## BeHgS₂ (space group R3m)
r²SCAN results
unit-cell volume (hexagonal axes): 236.4 Å³
number of atoms in the cell: 12

## Ta₂Mo₅ (space group R3̄m)
r²SCAN results
unit-cell volume (hexagonal axes): 340.4 Å³
number of atoms in the cell: 21

## Fe₂PdB₂ (space group P4/mbm)
SevenNet-0 (machine-learned potential) results
remark: doubtful: it relaxed to a cell whose proportions differ from the given one's by over 8%
unit-cell volume (Z = 2): 99.08 Å³
volume per atom: 9.908 Å³

## magnesium metaphosphate (space group C2/m)
rMS-RPBEl results
unit-cell volume (Z = 2): 214.2 Å³
volume per atom: 11.90 Å³